First-principles data

crystal & symmetry & system & theory & result \\
\hline
monoclinic Cs$_8$HfMo$_6$O$_{24}$ (cesium hafnium molybdenum oxide) & C2/m & - & DFT-r2SCAN & energy above hull 0.0 meV/atom; cohesive energy 5.31 eV/atom; density 4.57 g/cm³; formation energy with spin-orbit coupling -2.393 eV/atom \\
YMnO3 & P63cm & at 300 K & r²SCAN+U & lattice thermal conductivity (a) 8.9 W/(m K); lattice thermal conductivity (b) 8.9 W/(m K); lattice thermal conductivity (c) 13 W/(m K) \\
rhombohedral intermetallic LaCu$_3$ & R$\bar{3}$m & - & DFT-HSE06 & formation energy -0.16 eV/atom \\
triclinic Ni$_2$RhSe$_2$ (nickel rhodium selenide) & P$\bar{1}$ & - & DFT-r2SCAN & field gradient Vzz (Rh) -1.30 ×10²¹ V/m²; field gradient's asymmetry (Rh) 0.78 \\